rhombohedral Ti<sub>8</sub>C<sub>5</sub>O<sub>3</sub> in R-3m by r2SCAN meta-GGA => conventional cell volume (hexagonal axes, Z = 3) 479.5 Å³
rhombohedral Tl<sub>2</sub>ReTcSe<sub>4</sub> in R-3 by r2SCAN+rVV10 => volume of the conventional unit cell (hexagonal axes) 3616 Å³, number of atoms in the cell 144